DFT results

BiCl3 (No. 63) by optB86b-vdW -> magnetic moment 0.00 μB per formula unit